DFT results

rocksalt AgCl / r²SCANh / bulk modulus B0: 50 GPa; vs measured: bulk modulus 44.1 GPa (298 K, adiabatic)